When free holes in BaSr(SeO$_4$)$_2$ (R$\bar{3}$, rhombohedral) is calculated with HSE06 with spin–orbit coupling (remark: The holes are so heavy that they may hop rather than move in bands, which the calculation assumes), the maximum power factor divided by relaxation time at 300 K is 15 ×10¹⁰ W/(m K² s), the maximum power factor divided by relaxation time at 600 K is 18 ×10¹⁰ W/(m K² s) and the maximum power factor divided by relaxation time at 900 K is 17 ×10¹⁰ W/(m K² s). We ran r2SCAN with spin–orbit coupling on free holes in LiLaGe$_2$ (Pnma, orthorhombic) (remark: The undoped crystal's own electrons and holes change the coefficient by 10 μV/K or more up to 10²¹ per cm³ at 300 K, up to 10²¹ at 600 K and up to 10²¹ at 900 K, and the second set's often at heavier doping and lower temperature too. Those values, of which some even have their sign reversed, hang on the overlap, and on giving electrons and holes the same relaxation time. r2SCAN can close a real gap. HSE06 gives these bands no gap) and found that its maximum power factor divided by relaxation time at 300 K is 0.50 ×10¹⁰ W/(m K² s) and its maximum power factor divided by relaxation time at 600 K is 0.21 ×10¹⁰ W/(m K² s). When electrons in Na2AgSb (Cmcm) is calculated with HSE06 with spin–orbit coupling, the maximum power factor divided by relaxation time at 300 K is 8.6 ×10¹⁰ W/(m K² s), the maximum power factor divided by relaxation time at 600 K is 26 ×10¹⁰ W/(m K² s) and the maximum power factor divided by relaxation time at 900 K is 48 ×10¹⁰ W/(m K² s). When holes in MgHgSi2P4 (I-4) is calculated with r2SCAN with spin–orbit coupling, the maximum power factor divided by relaxation time at 300 K is 44 ×10¹⁰ W/(m K² s), the maximum power factor divided by relaxation time at 600 K is 71 ×10¹⁰ W/(m K² s) and the maximum power factor divided by relaxation time at 900 K is 78 ×10¹⁰ W/(m K² s). When free holes in PbZrO$_3$ (Pba2, orthorhombic) is calculated with r2SCAN with spin–orbit coupling, the maximum power factor divided by relaxation time at 300 K is 13 ×10¹⁰ W/(m K² s), the maximum power factor divided by relaxation time at 600 K is 28 ×10¹⁰ W/(m K² s) and the maximum power factor divided by relaxation time at 900 K is 39 ×10¹⁰ W/(m K² s). When electrons in Y3In3HfSe8 (R-3m) is calculated with r2SCAN with spin–orbit coupling (remark: The undoped crystal's own electrons and holes change the coefficient by 10 μV/K or more up to 10¹⁹ per cm³ at 600 K and up to 10¹⁹ at 900 K, and the second set's often at heavier doping and lower temperature too. Those values, of which some even have their sign reversed, hang on the gap, and on giving electrons and holes the same relaxation time. r2SCAN usually makes a gap too narrow. HSE06 gives these bands a gap of 0.60 eV), the maximum power factor divided by relaxation time at 300 K is 6.1 ×10¹⁰ W/(m K² s), the maximum power factor divided by relaxation time at 600 K is 13 ×10¹⁰ W/(m K² s) and the maximum power factor divided by relaxation time at 900 K is 19 ×10¹⁰ W/(m K² s). We ran HSE06 with spin–orbit coupling on conduction-band electrons in Li$_3$As (P6$_3$/mmc, hexagonal) and found that its maximum power factor divided by relaxation time at 300 K is 4.5 ×10¹⁰ W/(m K² s), its maximum power factor divided by relaxation time at 600 K is 13 ×10¹⁰ W/(m K² s) and its maximum power factor divided by relaxation time at 900 K is 22 ×10¹⁰ W/(m K² s). When free holes in Pb$_2$O$_3$ (P2$_1$/c, monoclinic) is calculated with HSE06 with spin–orbit coupling, the maximum power factor divided by relaxation time at 300 K is 12 ×10¹⁰ W/(m K² s), the maximum power factor divided by relaxation time at 600 K is 22 ×10¹⁰ W/(m K² s) and the maximum power factor divided by relaxation time at 900 K is 26 ×10¹⁰ W/(m K² s). We ran r2SCAN with spin–orbit coupling on free holes in SeO$_2$ (P2$_1$2$_1$2$_1$, orthorhombic) (remark: The holes are so heavy that they may hop rather than move in bands, which the calculation assumes) and found that its maximum power factor divided by relaxation time at 300 K is 29 ×10¹⁰ W/(m K² s), its maximum power factor divided by relaxation time at 600 K is 38 ×10¹⁰ W/(m K² s) and its maximum power factor divided by relaxation time at 900 K is 37 ×10¹⁰ W/(m K² s). We ran r2SCAN with spin–orbit coupling on electrons in BiS2 (P21) (remark: The undoped crystal's own electrons and holes change the coefficient by 10 μV/K or more up to 10¹⁹ per cm³ at 900 K, and the second set's often at heavier doping and lower temperature too. Those values hang on the gap, and on giving electrons and holes the same relaxation time. r2SCAN usually makes a gap too narrow. HSE06 gives these bands a gap of 0.96 eV) and found that its maximum power factor divided by relaxation time at 300 K is 6.2 ×10¹⁰ W/(m K² s), its maximum power factor divided by relaxation time at 600 K is 20 ×10¹⁰ W/(m K² s) and its maximum power factor divided by relaxation time at 900 K is 34 ×10¹⁰ W/(m K² s). We ran HSE06 with spin–orbit coupling on conduction-band electrons in ZnInPS (R3m, rhombohedral) and found that its maximum power factor divided by relaxation time at 300 K is 1.6 ×10¹⁰ W/(m K² s), its maximum power factor divided by relaxation time at 600 K is 4.4 ×10¹⁰ W/(m K² s) and its maximum power factor divided by relaxation time at 900 K is 7.9 ×10¹⁰ W/(m K² s). When conduction-band electrons in Sr$_2$CdUO$_6$ (P2$_1$/c, monoclinic) is calculated with HSE06 with spin–orbit coupling (remark: The electrons are so heavy that they may hop rather than move in bands, which the calculation assumes), the maximum power factor divided by relaxation time at 300 K is 0.55 ×10¹⁰ W/(m K² s), the maximum power factor divided by relaxation time at 600 K is 0.30 ×10¹⁰ W/(m K² s) and the maximum power factor divided by relaxation time at 900 K is 0.22 ×10¹⁰ W/(m K² s).